DFT results

Crystal; Space group; Case; Functional; Result
Ta4AuAlC2; P-6m2; -; r²SCAN; ρλ figure of merit along the worst transport axis 56.0 ×10⁻¹⁶ Ω m²
HgO; Pm-3m, no. 221; -; PBEsol+SOC; "DOS within ~0.2 eV of E_F 0.526 states/eV per atom; average Fermi velocity 1.818 10⁵ m/s"
CsCl-type ZrOs; -; -; r²SCAN; "G 110 GPa; tensile modulus 283 GPa; negative ratio of transverse to axial strain 0.28; mass density 13.3 g/cm³; B 220 GPa; Ranganathan–Ostoja-Starzewski anisotropy index 0.13"
La2NiZnC; P4/mmm, no. 123; -; r²SCAN; "CIE 1976 lightness 81; CIELAB red-green coordinate a* -5; b* value 6; CIELAB chroma 8"
K3La3ZrSe8; R-3m; -; r²SCAN+rVV10; "energy above the ground-state hull 31 meV atom⁻¹; cohesion energy 4.84 eV per atom; mass density 4.28 g/cm³"
Co2GeSi; P21, no. 4; (100) slab, NM calculation; r²SCAN; vacuum work function 4.6 eV
Mg3RhCu2; P-3m1, no. 164; -; r²SCAN; E_form -0.2 eV per atom
Mg4IrIn; C2/c, no. 15; -; r²SCAN; Fermi-level DOS including spin-orbit effects 0.42 per eV per atom